Crystal & Space group & Theory & Remark & Result \\
\hline
CoFe$_8$ & I4/mmm & r²SCAN+DMFT at 600 K with a fixed double counting & - & relative change in resistivity for a tenfold reduction in the assumed scattering rate 11 %; DMFT-calculated S²/ρ in the PM phase at 600 K 0.0 μW/(cm K²); electronic contribution to the thermal conductivity of the paramagnetic phase at 600 K (DMFT) 20.8 W m-1 K-1 \\
Pt2CuAl & P4/mmm & linear response in r²SCAN & - & electron-phonon coupling strength 0.17 \\
Ca3V2O7 & Cm & r²SCAN+U shifted to the HSE06 gap & - & n (λ = 589 nm, E at 45° to a) 2.28; refractive index along the b axis at 589 nm 2.56; RI at 589 nm (45° from the c axis) 2.84 \\
RhSi & P2$_1$/c & r²SCAN with spin–orbit coupling & The undoped crystal's own electrons and holes change the coefficient by 10 μV/K or more up to 10²⁰ per cm³ at 300 K, up to 10²¹ at 600 K and up to 10²¹ at 900 K, and the second set's often at heavier doping and lower temperature too. Those values, of which some even have their sign reversed, hang on the overlap, and on giving electrons and holes the same relaxation time. HSE06 gives these bands no gap & 300 K undoped thermopower along the axis of third-highest σ 20 μV K⁻¹; 600 K undoped thermopower along the axis of third-highest σ 17 μV K⁻¹; 900 K undoped thermopower along the axis of third-highest σ -37 μV K⁻¹ \\